Computed values

We ran a dielectric-dependent hybrid + spin-orbit coupling on a β-Al$_{0.75}$In$_{0.5}$Ga$_{0.75}$O$_{3}$/β-AlGa$_{0.5}$In$_{0.5}$O$_{3}$ heterostructure on β-Ga$_{2}$O$_{3}$($\bar{2}$01) and found that its electron barrier from β-Al0.75In0.5Ga0.75O3 into β-AlGa0.5In0.5O3 is 0.092 eV, its calculated bandgap of β-Al$_{0.75}$In$_{0.5}$Ga$_{0.75}$O$_{3}$ is 4.969 eV and its calculated bandgap of β-AlGa0.5In0.5O3 is 5.128 eV.
When a Ga$_{0.625}$Al$_{0.375}$Sb/Ga$_{0.8125}$Al$_{0.1875}$Sb heterostructure on GaSb(001) is calculated with HSE06 + spin-orbit coupling, the electron barrier from Ga0.625Al0.375Sb into Ga0.8125Al0.1875Sb is -0.178 eV, the hole barrier from Ga0.625Al0.375Sb into Ga0.8125Al0.1875Sb is -0.081 eV, the calculated bandgap of Ga0.625Al0.375Sb is 1.058 eV and the calculated bandgap of Ga0.8125Al0.1875Sb is 0.800 eV.
We ran a dielectric-dependent hybrid + spin-orbit coupling on AgNbO3/BaHf0.5Ti0.5O3 on KNbO3(001) (remark: this method failed a lab check: barrier for electrons) and found that its electron barrier from AgNbO$_{3}$ into BaHf$_{0.5}$Ti$_{0.5}$O$_{3}$ is 1.109 eV.
We ran HSE06 + spin-orbit coupling on a ZnSe/MgSe$_{0.0625}$S$_{0.9375}$ heterostructure on GaAs(001) and found that its electron barrier from ZnSe into MgSe0.0625S0.9375 is 0.547 eV, its hole barrier from ZnSe into MgSe0.0625S0.9375 is 1.483 eV, its calculated bandgap of ZnSe is 2.318 eV and its calculated bandgap of MgSe0.0625S0.9375 is 4.348 eV.